DFT results

SSeTe2Zr2 in Pmm2, No. 25 | DFT-PBEsol | R(589 nm) 42.07 % | n at 589 nm 3.582 | imaginary refractive index (589 nm) 1.933 | n at 193 nm 1.690 | imaginary refractive index (193 nm) 1.571
MnRu5Sn6 in C2/m, No. 12 | HISS | DOS near E_F (about ±0.4 eV) 0.252 states/eV per atom | degree of spin polarisation around E_F -20.62 % | maximum atom-resolved spin moment 4.243 Bohr magnetons
Cd2GeSiAs4 in I-4, Ge vacancy | r2SCAN+rVV10 with HSE06 band edges (remark: further charges may be stable) | N_unpaired (q = +2) 0.00 | N_unpaired (q = 0) 0.00 | N_unpaired (q = -3) 1
F6PdPt in P21/c, No. 14 | DFT-r2SCAN | stiffness matrix element C11 53.5 GPa | stiffness matrix element C12 45.1 GPa | stiffness matrix element C13 6.3 GPa | stiffness matrix element C22 74.0 GPa | stiffness matrix element C23 7.3 GPa | stiffness matrix element C33 122 GPa